[r2SCAN+U] NaTlFe₂O₆ [P2₁/m]: conventional cell volume = 212.6 Å³, number of atoms in the cell = 20
[r²SCAN] Fe3Pt [Pm-3n]: unit cell volume = 105.4 Å³, number of formula units Z = 2
[r²SCAN] coloradoite (HgTe): volume of the conventional unit cell = 284.6 Å³, number of formula units Z = 4
[r2SCAN+U] RbCeCoF₆ [Imma]: cell volume V (36 atoms) = 597.6 Å³
[r²SCAN] Zr₂V₃Al [P6₃/mmc]: volume of the conventional unit cell = 210.4 Å³, number of formula units Z = 2
[PBE] ordered Ge₀.₅Sn₀.₅C [R3m]: unit cell volume (hexagonal axes) = 178.1 Å³, number of atoms in the cell = 12
[PBEsol] YCoGa₅ [P4/mmm]: volume of the unit cell = 116.3 Å³, number of atoms in the cell = 7
[PW91] SnSi₃O₈ [P2/m]: unit cell volume = 109.0 Å³, number of formula units Z = 1, volume per atom = 9.085 Å³